Calculated properties

MnP-type WP (Pnma) by PET-OMat-S (machine-learned potential) => volume of the unit cell 117.4 Å³, number of formula units Z 4, volume per atom 14.67 Å³
GdCuIn (P-62m) by r2SCAN => cell volume V 192.0 Å³, number of atoms in the cell 9
LaAu2Ga2 (I4/mmm) by SOGGA => cell volume 200.5 Å³, number of atoms in the cell 10
Na2GeO3 (Cmc2_1) by PBEsol => conventional cell volume 333.9 Å³, number of atoms in the cell 24
NaLi2As (Imm2) by r2SCAN => unit-cell volume (24 atoms) 402.7 Å³
B33 ZrNi (Cmcm) by PBEsol => cell volume 128.8 Å³, number of formula units Z 4
Ba6ZrO8 (Fm-3m) by PBEsol => unit cell volume 1215 Å³, number of atoms in the cell 60
CdZn3S3Se (R3m) by r2SCAN => volume of the conventional unit cell (hexagonal axes) 521.8 Å³, number of formula units Z 3, volume per atom 21.74 Å³
LiPO2 (P3m1) by SevenNet-0+D3(BJ) (machine-learned potential) => unit cell volume (4 atoms) 47.19 Å³
DyRu2P2 (I4/mmm) by SevenNet-0 (machine-learned potential) => cell volume (Z = 2) 157.7 Å³, volume per atom 15.77 Å³
W2MoN3 (Amm2) by PBEsol => volume of the unit cell (12 atoms) 120.6 Å³
Sc4BAs2 (I4/mmm) by optB88-vdW => cell volume 276.3 Å³, number of formula units Z 2, volume per atom 19.74 Å³
Gd2CTe (P6_3/mmc) by r2SCAN => volume of the conventional unit cell 185.7 Å³, number of formula units Z 2
KCuH3 (I4/mmm) by MS1 => volume of the conventional unit cell (20 atoms) 250.8 Å³
Ti3Nb2C4 (C2/m) by r2SCAN => unit cell volume (18 atoms) 209.7 Å³, volume per atom 11.65 Å³
pyrochlore Lu2V2O7 by MACE-MPA-0 (machine-learned potential) => unit cell volume 991.7 Å³, number of atoms in the cell 88
MoO2-type TcO2 by PBE => unit cell volume (12 atoms) 130.6 Å³
BaPbHgO2Br2 (Cm) by SevenNet-l3i5 (machine-learned potential) => cell volume (14 atoms) 373.2 Å³, volume per atom 26.66 Å³
Ge2Sb2S2Te3 (R3m) by rVV10 => unit cell volume (hexagonal axes) 783.0 Å³, number of formula units Z 3
Na7LiB4O10 (P1) by PBE => unit cell volume 254.5 Å³, number of atoms in the cell 22
C14H24Ge2 (C2/m) by HSE06+D3 => cell volume V (Z = 2) 800.8 Å³
CsRb3Cu2O4 (Amm2) by PBEsol => unit cell volume (20 atoms) 454.3 Å³, volume per atom 22.71 Å³
Pb2NbO2(SeO3)2Cl (P2_1) by BLYP => unit cell volume 528.6 Å³, number of atoms in the cell 28
NaLuSe2 (R-3m) by HSE12s => unit cell volume (hexagonal axes, Z = 3) 298.3 Å³, volume per atom 24.86 Å³
Fe3Pd6Pt (P2_1/m) by r2SCAN => unit cell volume (Z = 2) 288.4 Å³
In3VO6 (Ia-3) by r2SCAN+U => conventional cell volume (80 atoms) 995.2 Å³, volume per atom 12.44 Å³
HfNbTi2Si4 (Pmm2) by PBE => unit cell volume 126.0 Å³, number of atoms in the cell 8
Sn2STe (C2/m) by PET-OMat-S (machine-learned potential) => cell volume V 692.1 Å³, number of formula units Z 6, volume per atom 28.84 Å³
MoSSe (P-6m2) by r2SCAN+rVV10 => conventional cell volume 115.9 Å³, number of atoms in the cell 6, volume per atom 19.32 Å³
B2 RbBr by PBE => cell volume (2 atoms) 73.89 Å³
UN (Fm-3m) by PBE => unit cell volume (8 atoms) 115.4 Å³
BaPt (P6_3/mmc) by r2SCAN => volume of the unit cell (Z = 2) 121.8 Å³